In experiments on PtAl (P213), the density is 12.8 g/cm³ (X-ray). r2SCAN+rVV10 gives B20 PtAl (space group P213) a density of 12.80 g/cm³, a cohesive energy of 6.02 eV/atom and a states at Fermi level of 0.138 per eV per atom.